C19H12Cl2N2O4 in P-1; r2SCAN+rVV10; formation energy from the elements -0.11 eV per atom
Au3AlSn2 in Pm, No. 6, 119Sn Mössbauer parameters; DFT-r2SCAN; site-averaged isomer shift δ_IS (CaSnO3 or SnO2 reference) 2.58 mm/s
CaTiSb(PO4)3 in R3c, No. 161; DFT-r2SCAN; K/μ 2.59; speed of sound (longitudinal) 6.17 km/s; transverse sound velocity 3.11 km/s; average sound velocity 3.49 km/s; Debye temperature T_D 435 K; minimum lattice contribution to the thermal conductivity 1.2 W m-1 K-1
RbLuS2 (10-14)/BeS (110) junction; r2SCAN+rVV10 with HSE06 band edges; band offset VBM(RbLuS2) − VBM(BeS) 1.05 eV; band offset CBM(RbLuS2) − CBM(BeS) 0.21 eV
Ni(001) on C-ended WC(0001) (tungsten carbide structure); r2SCAN+rVV10 (remark: this method failed its lab check); work of separation W_sep 6.58 J/m²; work of adhesion (capped at twice the metal surface energy) 5.83 J/m²; contact angle θ 0 deg
Sr2Pt3Al5 in Ibam, No. 72; DFT-r2SCAN; plasma energy ħω_p 3.05 eV; Fermi-surface rms average of v_F 4.23 ×10⁵ m/s; product of resistivity and mean free path 24.1 ×10⁻¹⁶ Ω m²; minimum plasma energy ħω_p 2.52 eV; maximum Drude plasma frequency 3.38 eV; ρλ product along the best axis 20.0 ×10⁻¹⁶ Ω m²
LaBN2(1-10) surface in P-1, No. 2, terminated by half a plane of N, with B beneath, from the bulk band edges; DFT-r2SCAN; E_vac − E_CBM 1.86 eV
Nb8Co in I4/mmm, No. 139; DFT-r2SCAN; density of electronic states g(E) within roughly 0.2 eV on either side of the Fermi level 0.886 states/eV per atom
holmium tantalate in C2/c, No. 15, native Ta interstitial (Ta_i); r2SCAN with HSE06 band edges (remark: 4f levels left out); E(5+/3+) - E_VBM 3.06 eV; E_CBM - E(5+/3+) 2.65 eV; E(3+/2+) - E_VBM 3.60 eV; E_CBM - E(3+/2+) 2.12 eV; E(2+/+) - E_VBM 3.60 eV; E_CBM - E(2+/+) 2.11 eV
InN (11-20)/AlGaAs2 (100) [zincblende (110)] stack; r2SCAN+rVV10; work of separation W_sep 1.57 J/m²; minimum distance across the interface d_min 1.85 angstrom; dipole-induced potential shift at the interface -0.66 eV
Ru2MnAl in P4/mmm; DFT-r2SCAN; resistivity–mean free path product along the worst axis 10.5 ×10⁻¹⁶ Ω m²
Sm4Mg7Ge6 in C2/m, No. 12; DFT-r2SCAN; compression modulus 66 GPa
BaIr2Ga5 in Immm, No. 71; DFT-r2SCAN (remark: metallic, and in good metals electrons carry most of the heat); K/μ 1.31; speed of sound (longitudinal) 3.24 km/s; transverse sound velocity 1.99 km/s; average sound velocity 2.20 km/s; Debye temperature T_D 239 K; minimum lattice contribution to the thermal conductivity 0.54 W m-1 K-1
ZnBeGe2N4 in I-4, No. 82, Mn dopant on a Zn site (MnZn); DFT-HSE06; E(2+/+) - E_VBM 0.05 eV; E_CBM - E(2+/+) 3.78 eV; E(+/0) - E_VBM 0.81 eV; donor ionization energy (+/0) 3.01 eV
Mg2Ni5AlB2 in P4/mbm; DFT-r2SCAN; main component V_zz of the EFG tensor at Mg 0.39 ×10²¹ V/m²; EFG asymmetry parameter η at the Mg site 0.76; magnitude of C_Q(Mg) 1.86 MHz; highest nuclear quadrupole resonance frequency of magnesium 0.511 MHz; main component V_zz of the EFG tensor at Al 0.47 ×10²¹ V/m²; EFG asymmetry parameter η at the Al site 0.00
Si7C in P-43m, No. 215; DFT-HSE06; calculated direct gap E_g^dir 0.56 eV; ρ_calc 2.52 g/cc; signed distance to the hull of all other phases (positive above) 265 meV atom⁻¹